Computed values

Crystal & Space group & Functional & Result \\
\hline
GeSi$_4$C & P3m1 & PBEsol & unit cell volume (Z = 1) 103.8 Å³ \\
RhMg$_2$Ge$_2$ & P4/mbm & r²SCAN & unit cell volume (Z = 2) 170.2 Å³ \\
Al$_3$NiZr$_2$ & R-3m & r²SCAN & unit cell volume (hexagonal axes) 298.6 Å³; number of atoms in the cell 18 \\
KLiCrO4 & P63 & r²SCAN & unit cell volume 216.0 Å³; number of atoms in the cell 14 \\
NiPtCoCu & Pmmm & PBEsol & unit cell volume (4 atoms) 48.04 Å³ \\
Zn$_2$Au$_3$Ba & Cmcm & r²SCAN & unit cell volume (Z = 4) 520.3 Å³; volume per atom 21.68 Å³ \\
Sr3ZrSe5 & C2/c & r²SCAN & unit cell volume 1110 Å³; number of atoms in the cell 36 \\
antiperovskite Sr3SnO & Pm-3m & PBEsol+D3(BJ) & unit cell volume 127.4 Å³; number of formula units Z 1 \\
ScBN2 & R3m & MACE-MPA-0 (machine-learned potential) & unit cell volume (hexagonal axes, Z = 3) 122.6 Å³ \\
tetragonal TiBaO$_3$ & - & MS-PBEl & unit cell volume (5 atoms) 65.53 Å³ \\
MgGeSe$_3$ & Pnma & PBEsol & unit cell volume (20 atoms) 428.8 Å³; volume per atom 21.44 Å³ \\
Na2Cu2SnTe4 & C2/m & MACE-MPA-0 (machine-learned potential) & unit cell volume (Z = 2) 498.4 Å³ \\
orthorhombic PtSi & Pnma & PBEsol & unit cell volume (8 atoms) 119.1 Å³ \\
Ag$_8$Cd$_3$InCmSn$_3$Te$_{12}$S$_4$ & Pm & r2SCAN+rVV10 & unit cell volume (32 atoms) 969.0 Å³; volume per atom 30.28 Å³ \\
GaAlAs2 & R-3m & r²SCAN & unit cell volume (hexagonal axes) 224.1 Å³; number of atoms in the cell 12; volume per atom 18.67 Å³ \\
Zn$_2$PbCs$_2$S$_4$ & C2/m & PBEsol & unit cell volume (Z = 2) 481.3 Å³; volume per atom 26.74 Å³ \\
PtPd$_3$Se$_8$ & R-3 & MACE-MPA-0 (machine-learned potential) & unit cell volume (hexagonal axes, 36 atoms) 730.1 Å³; volume per atom 20.28 Å³ \\
AlZr$_2$C & R-3m & PBEsol & unit cell volume (hexagonal axes) 202.8 Å³; number of formula units Z 3; volume per atom 16.90 Å³ \\
Al$_4$Ag$_2$MoNb & P-4m2 & MS-PBEl & unit cell volume (Z = 1) 128.1 Å³ \\
SnBa$_2$Ge & Amm2 & HSE06 & unit cell volume (8 atoms) 292.4 Å³ \\
Tl2Ag2SnS4 & Ibam & MACE-MPA-0 (machine-learned potential) & unit cell volume 944.1 Å³; number of atoms in the cell 36; volume per atom 26.22 Å³ \\
AlTa & P4/mmm & PBEsol & unit cell volume 32.86 Å³; number of atoms in the cell 2 \\
TiMg$_2$GeO$_6$ & R3 & AM05 & unit cell volume (hexagonal axes, 30 atoms) 306.7 Å³ \\
TiHfSi$_4$ & C2/m & HISS & unit cell volume 177.2 Å³; number of formula units Z 2; volume per atom 14.77 Å³ \\
m-VLaO$_4$ & - & r²SCAN & unit cell volume (24 atoms) 334.3 Å³ \\
K2TeO4 & I4/mmm & r²SCAN & unit cell volume (Z = 2) 208.3 Å³ \\
TlFe$_2$Li & P6$_3$/mmc & SevenNet-l3i5 (machine-learned potential) & unit cell volume 120.7 Å³; number of formula units Z 2 \\
PbSO & P2$_1$2$_1$2 & r2SCAN+rVV10 & unit cell volume 249.2 Å³; number of formula units Z 4 \\
LiGaP2S6 & R3 & r²SCAN & unit cell volume (hexagonal axes) 624.6 Å³; number of formula units Z 3; volume per atom 20.82 Å³ \\
Mg5ZnO6 & Cm & MACE-MPA-0 (machine-learned potential) & unit cell volume (24 atoms) 272.1 Å³ \\
MnNi6AlH & #216 & PBE & unit cell volume 370.4 Å³; number of formula units Z 4 \\
Al$_4$Ga$_2$AsSb$_5$ & P3m1 & PBEsol & unit cell volume (12 atoms) 334.4 Å³; volume per atom 27.87 Å³ \\